DFT results

[PET-OMat-S (machine-learned potential)] Lu6In3PN2 (C2/m): volume of the unit cell (24 atoms) = 508.8 Å³
[HSE06 hybrid DFT] Al3 As4 B1 (R3m): unit cell volume (hexagonal axes) = 495.3 Å³, number of atoms in the cell = 24